* P63/mmc Sm(0001) on R-3m Ca2AsI(10-14): r2SCAN+rVV10 (remark: this method failed a lab check: work of separation) ideal work of separation (W_sep) 1.03 J m-2
* La2ZnGe (space group Fm-3m): DFT-HSE06 (remark: without LO-TO splitting) highest optical phonon frequency at Γ 138 cm^-1
* Y3Ni4Ge2Si2 (space group Immm): DFT-r2SCAN Ge quadrupolar coupling constant C_Q (absolute value) 45.1 MHz, max. NQR freq. (Ge) 6.95 MHz, EFG V_zz (Si) -1.77 ×10²¹ V/m², η_Q(Si) 0.78
* Li2YScS4 (space group P2/m): DFT-PBEsol transverse elastic wave velocity in the polycrystal 3.446 km s⁻¹, Debye temperature derived from elastic moduli 429.8 K